Simulation summary

VMoRu₂ [P4/mmm]
functional: r2SCAN
bulk modulus B: 280 GPa

Ba₃Cu₂HgO₆ [P4/mmm]
functional: r2SCAN
mn* parallel to the (001) plane: 0.57 m_e

ScNiGa2 [Cmcm]
functional: r2SCAN
reflectivity (450 nm): 45 %
reflectivity (550 nm): 51 %
reflectivity (633 nm): 55 %
reflectivity (650 nm): 57 %

FePtP [P4/nmm]
functional: LDA
D(E) averaged from about 0.2 eV below to about 0.2 eV above EF: 0.822 states/eV per atom

ZnBr2 [I41/acd], O on Br's site, site 16d at 0 0.25 0.0
functional: r²SCAN+rVV10 with HSE06 band edges
(0/-) level relative to the valence band maximum: 1.90 eV
(0/-) level's depth below the conduction band minimum: 2.62 eV

Ni₃Cu₂Al₅ [Cmmm]
functional: PET-OMat-S (machine-learned potential)
E_f: -0.48 eV atom⁻¹

Ti₆Al₂N [I4/mmm]
functional: r2SCAN
Re εr at 633 nm wavelength: 5.3
ε2 at 633 nm: 16

Ca₃C₃Se [P1], at 300 kelvin
functional: r2SCAN
frequency below which phonons contribute 50% of κL in 100 nm grains: 74 cm^-1
frequency below which phonons contribute 90% of κL in 100 nm grains: 206 cm^-1